First-principles data

* RhNi4 (I4/mmm, tetragonal): r2SCAN with spin–orbit coupling Rh orbital moment for magnetization along the c axis 0.050 Bohr magnetons
* VCeNa2O4 (P2/m, monoclinic): r2SCAN with spin–orbit coupling orbital magnetic moment of vanadium with spins along the b axis -0.027 Bohr magnetons
* Mn6NiPt (P4/mmm): r2SCAN with spin–orbit coupling Ni orbital moment for magnetization along the c axis 0.016 Bohr magnetons, Pt orbital moment for magnetization along the c axis 0.022 Bohr magnetons, orbital magnetic moment of nickel with spins along the a axis 0.020 Bohr magnetons
* RhSrAsO6 (P312, trigonal): r2SCAN with spin–orbit coupling O orbital moment for magnetization along the c axis 0.005 Bohr magnetons, Rh orbital magnetic moment (spin quantization axis along [1 −1 0]) 0.070 Bohr magnetons
* In5FeHf (P4/mmm, tetragonal): r2SCAN with spin–orbit coupling Fe orbital moment for magnetization along the c axis 0.078 Bohr magnetons, orbital magnetic moment of iron with spins along the a axis 0.101 Bohr magnetons
* Ga6Ir5Co (Cmmm, orthorhombic): r2SCAN with spin–orbit coupling Co orbital moment for magnetization along the c axis 0.027 Bohr magnetons
* IrCo3Nb2 (P6_3/mmc, hexagonal): r2SCAN with spin–orbit coupling Co orbital moment for magnetization along the c axis 0.080 Bohr magnetons, orbital magnetic moment of cobalt with spins along the b axis 0.101 Bohr magnetons
* Ni5Co2Fe (Pbam, orthorhombic): r2SCAN with spin–orbit coupling orbital magnetic moment of cobalt with spins along the a axis 0.073 Bohr magnetons, Co orbital moment for magnetization along the c axis 0.076 Bohr magnetons